1. NaAgTe in F-43m: r2SCAN+rVV10 magnetic moment per formula unit 0.00 μB